Formula	Space group	Case	Method	Remark	Result
oP10-chromium tetraboride	-	neutral boron monovacancy, Wyckoff position 4g (0.23, 0.68, 0), B-rich limit	r²SCAN	-	ΔEf without atomic relaxation 2.88 eV; ΔM_tot 0.0 μB
Ga2GeS	I-42d	-	r²SCAN	-	specific isochoric heat capacity cv at T = 298 K 0.377 J/g·K
magnesium metasilicate ilmenite	-	fluorine-on-oxygen substitution	HSE06	-	(+/-) thermodynamic transition level above the valence band edge 6.88 eV; (+/-) thermodynamic transition level below the conduction band edge 1.26 eV
YScZn4	P6/mmm	-	r²SCAN	metallic, and in good metals electrons carry most of the heat	B/G 1.44; longitudinal wave velocity 5.15 km s⁻¹; transverse acoustic velocity 3.09 km s⁻¹; average speed of sound 3.42 km s⁻¹; Debye temperature (ΘD) 384 K; minimum phonon thermal conductivity 0.90 W/m·K
SnC6Si	Amm2	uniaxial [010] strain of -1%	HSE06	-	theoretical energy gap 0.0 eV
LiFePO4	Pnma	(101) surface	r²SCAN	-	surface ionization energy 3.2 eV
La2Ru12P7	P-6	-	r²SCAN	-	interband ε2 averaged over 800–2500 nm 35
CuCr3(PO4)4	Pm	-	r²SCAN+U	-	vibrational free energy at 50 K 93 meV/atom; vibrational free energy at 100 K 93 meV/atom; vibrational free energy at 200 K 87 meV/atom; vibrational free energy at 298 K 76 meV/atom; vibrational free energy at 600 K 10 meV/atom; vibrational free energy at 1000 K -128 meV/atom
Rb2CuCl4 (rubidium tetrachlorocuprate)	Cmce	-	LAK	-	magnetic moment 0.1 μB/atom
Au2AgSn	P4/mmm	-	PET-OMat-S (machine-learned potential)	-	volume 20 Å3/atom
Ti6CoTe2	P-62m	-	r²SCAN	-	3d orbital population per Ti atom (occupied states) 3.1; EF-referenced center of mass of the occupied Ti 3d partial DOS -1.58 eV; 3d orbital population per Co atom (occupied states) 7.8; EF-referenced center of mass of the occupied Co 3d partial DOS -2.18 eV; 5s orbital population per Te atom (occupied states) 1.6; EF-referenced center of mass of the occupied Te 5s partial DOS -13.37 eV
Li2SnBr6	R-3	-	r²SCAN+rVV10	-	VB1–VB2 splitting 0.00 eV
SrInGe	C2/m	-	r²SCAN	-	interband ε2 averaged over 800–2500 nm 14
Y2Mo3O12 (yttrium molybdate)	P-421m	-	r²SCAN	-	B/G 1.98; longitudinal wave velocity 5.37 km s⁻¹; transverse acoustic velocity 2.95 km s⁻¹; average speed of sound 3.29 km s⁻¹; Debye temperature (ΘD) 382 K; minimum phonon thermal conductivity 0.95 W/m·K
BaMgBiF	P4/nmm	bismuth monovacancy	DD-RSH-CAM	-	(2+/+) thermodynamic transition level above the valence band edge 0.26 eV; (2+/+) thermodynamic transition level below the conduction band edge 1.45 eV; (+/0) thermodynamic transition level above the valence band edge 1.35 eV; (+/0) thermodynamic transition level below the conduction band edge 0.36 eV
Ba3SrO4	Cmmm	holes	HSE06 + SOC	-	Seebeck coefficient α for a doping density of 1e+18/cm³ at 900 K 780 μV/K; Seebeck coefficient α for a doping density of 1e+19/cm³ at 900 K 582 μV/K; Seebeck coefficient α for a doping density of 1e+20/cm³ at 900 K 386 μV/K; Seebeck coefficient α for a doping density of 1e+21/cm³ at 900 K 207 μV/K